Calculated properties

We ran r2SCAN+rVV10 on tetragonal Ba(OH)Br·2H2O (P4/nmm) and found that its energy above hull is 0.0 meV/atom, its cohesive energy is 3.96 eV/atom and its density is 3.75 g/cm³.